Calculated properties

Compound; Space group; System; Theory; Remark; Result
ZrIrPdSn; F-43m; -; r2SCAN meta-GGA; -; "number of 4d electrons per zirconium atom in filled states 2.9; zirconium 4d band centre (filled states only, Fermi level at zero) -3.19 eV; number of 5d electrons per iridium atom in filled states 8.1; iridium 5d band centre (filled states only, Fermi level at zero) -2.96 eV; number of 4d electrons per palladium atom in filled states 9.3; palladium 4d band centre (filled states only, Fermi level at zero) -3.62 eV"
CsC2N2I3; No. 59; -; r2SCAN+rVV10; -; "energy above the convex hull 457 meV/atom; cohesive energy (E_coh) 3.80 eV atom⁻¹; ρ_calc 3.87 g/cm3; ΔH_f (incl. SOC) -0.025 eV atom⁻¹"
C11H11N3S2; P-1; -; HSE06 hybrid DFT; -; calculated band gap E_g 3.71 eV
Be2Cd2SeS3; Pm; -; GGA-PBEsol; without LO-TO splitting; top zone-centre optical mode 568 cm^-1
thiospinel MgTi2S4; -; -; r2SCAN meta-GGA; -; "J_s 0.17 T; P(E_F) 100 %"
ScMg2Rh3; No. 164; -; r2SCAN meta-GGA; -; formation energy per atom -0.73 eV atom⁻¹
GeSi5; No. 44; at 2 GPa; GGA-PBEsol; -; "lowest optical phonon frequency at Γ (imaginary shown as negative) 108.4 cm^-1; isotropic average of the lattice thermal conductivity tensor at 300 K 53.08 W m⁻¹ K⁻¹; lattice thermal conductivity (κ_xx + κ_yy + κ_zz)/3 at 300 K with one isotope per element 57.68 W m⁻¹ K⁻¹"
Ta2NiPd9; No. 123; -; r2SCAN + SOC; -; "m_orb(Ni) for M ∥ c 0.089 μB; Ni orbital moment for magnetization along the a axis 0.093 μB"
C5H5NO3SZn; No. 14; -; r2SCAN+rVV10; -; formation energy per atom -0.46 eV atom⁻¹
Zr2Ag4Zn3; No. 69; -; GGA-PBEsol; without LO-TO splitting; top zone-centre optical mode 277 cm^-1
SrYSi4N7; P63mc; -; r2SCAN meta-GGA; -; "elastic constant C11 331 GPa; elastic constant C12 115 GPa; elastic constant C13 105 GPa; elastic constant C33 349 GPa; elastic constant C44 113 GPa"
Zr2PdPt; No. 31; -; r2SCAN meta-GGA; -; maximum ρλ over the transport axes 23.5 ×10⁻¹⁶ Ω m²
ordered SnTe0.75Se0.25; No. 13; 119Sn Mössbauer spectrum; r2SCAN+rVV10; -; average isomer shift relative to CaSnO3 or SnO2 3.52 mm/s
Y2CClF; P3m1; -; r2SCAN+rVV10; -; "V_zz(F) -3.09 ×10²¹ V/m²; fluorine electric field gradient (EFG) asymmetry parameter 0.00"
MgPd9In2; P4/mmm; -; r2SCAN meta-GGA; -; "elastic constant C11 175 GPa; elastic constant C12 145 GPa; elastic constant C13 144 GPa; elastic constant C33 173 GPa; elastic constant C44 67.6 GPa; elastic constant C66 67.7 GPa"
K3Ru2Br9; No. 176; -; r2SCAN+rVV10; -; "mean Bader basin volume V_Bader of K 22.1 Å3; mean Bader basin volume V_Bader of Ru 14.1 Å3; mean Bader basin volume V_Bader of Br 34.1 Å3"